Calculated properties

Tl3Mg3Gd2 in Cmmm / DFT (LDA) / formation energy -0.34 eV/atom
ZrNaCsTe3 in Cmcm / DFT-r2SCAN / formation energy -1.08 eV/atom
LiSr2AgSb2 in P-6m2 / r²SCAN+rVV10 / formation energy -1.00 eV/atom
UO3 in Cmmm / r²SCAN+rVV10 / formation energy -3.14 eV/atom; vs lab value: UO3 (γ): formation enthalpy -1223.8 kJ/mol (298.15 K)